Simulation summary

Calculations on Sc3BBi (Pm-3m) with DFT (r2SCAN) yield a r2SCAN resistivity of a square wire of width 8 nm at 300 K of 66.7 uOhm cm. Calculations on Ti3AlH (Pm-3m, cubic) with DFT (r2SCAN) yield a r2SCAN resistivity of a square wire of width 8 nm at 300 K of 93.8 uOhm cm. Calculations on MgTiRh2 (Fm-3m, cubic) with DFT (r2SCAN) yield a r2SCAN resistivity of a square wire of width 8 nm at 300 K of 72.7 uOhm cm. With DFT (r2SCAN), we obtain for Zr2CS MAX phase (P63/mmc) a r2SCAN resistivity of a square wire of width 8 nm at 300 K of 37.6 uOhm cm and a ρ_ph(300 K) × density of 97.8 μΩ cm g/cm³. Calculations on Lu3Ru3GeAs2 (P-62m) with DFT (r2SCAN) yield a r2SCAN resistivity of a square wire of width 8 nm at 300 K of 6.5 uOhm cm. With DFT (r2SCAN), we obtain for ZrIn2 (I4_1/amd, tetragonal) a r2SCAN resistivity of a square wire of width 8 nm at 300 K of 48.1 uOhm cm. With DFT (r2SCAN), we obtain for Sc3Rh2Ir (P-3m1, trigonal) a r2SCAN resistivity of a square wire of width 8 nm at 300 K of 28.2 uOhm cm. Calculations on Ti2NH2 (P-3m1, trigonal) with DFT (r2SCAN) yield a r2SCAN resistivity of a square wire of width 8 nm at 300 K of 22.8 uOhm cm.